First-principles data

* Zr5Al3C (P63/mcm): r2SCAN meta-GGA unit-cell volume 337.3 Å³, number of formula units Z 2
* Ti12BCSi4 (P-62m, hexagonal): GGA-PBE volume of the conventional unit cell (Z = 1) 260.3 Å³